Simulation summary

orthorhombic HfO5W2 in Cmcm; r2SCAN+U; max. atomic moment 1.44 μB; saturation magnetisation μ_0M_s 0.00 T; energy change from FM to the most stable non-FM ordering -55 meV per magnetic atom
orthorhombic O9V4 in Pnma; r2SCAN+U (remark: the magnetic order is undecided); max. atomic moment 0.68 μB; saturation magnetisation μ_0M_s 0.15 T; abs(P(EF)) 100 %; energy change from FM to the most stable non-FM ordering 3 meV per magnetic atom
Hg2O7Os2 pyrochlore; DFT (r2SCAN); max. atomic moment 1.00 μB; saturation magnetisation μ_0M_s 0.00 T; energy change from FM to the most stable non-FM ordering -150 meV per magnetic atom
Sr2CoMoO6 in I4/m; DFT (r2SCAN) (remark: the magnetic order is undecided); max. atomic moment 2.58 μB; saturation magnetisation μ_0M_s 0.00 T
rhombohedral CSn5 in R-3m; DFT (r2SCAN); max. atomic moment 0.19 μB; saturation magnetisation μ_0M_s 0.00 T; abs(P(EF)) 0.00 %; energy change from FM to the most stable non-FM ordering -9 meV per magnetic atom